Computed values

DFT (r2SCAN) predicts that Ac(SO4)F (space group C2/m, monoclinic) has a conduction-band effective mass along b of 0.45 m_0, an electron mass 19° off the [10−1] direction of 0.56 m_0 and a [101]-direction electron mass of 0.58 m_0.
r²SCAN+rVV10 predicts that C6H11N9O10 (space group P21, monoclinic) has a conduction-band effective mass along b of 8.2 m_0.
r²SCAN+rVV10 predicts that KCuThSe3 (space group Cmcm, orthorhombic) has an electron mass parallel to the a-axis of 0.60 m_0, a conduction-band effective mass along b of 1.1 m_0 and an electron effective mass along c of 1.8 m_0.
r²SCAN+rVV10 predicts that C6H11I3N2 (space group P-1, triclinic) has a conduction-band effective mass along b of 0.14 m_0.
r²SCAN+U+rVV10 predicts that NaTlWCl6 (space group P-31c, trigonal) has an electron effective mass in the ab plane of 5.9 m_0.
DFT (r2SCAN) gives Bi2CuO4 (space group I4cm, tetragonal) an electron effective mass in the ab plane of 3.1 m_0 and an electron effective mass along c of 6.5 m_0.
r²SCAN+rVV10 gives Fr2Mn3S4 (space group Ibam) an electron mass parallel to the a-axis of 1.7 m_0, a conduction-band effective mass along b of 4.3 m_0 and an electron effective mass along c of 9.6 m_0.
r²SCAN+rVV10 gives Rb3Al2P3 (space group P21/m) an electron effective mass in a direction tilted 4 degrees from the c axis of 0.55 m_0, a conduction-band effective mass along b of 0.59 m_0 and an electron mass in a direction 4° away from the perpendicular to the b–c plane of 1.3 m_0.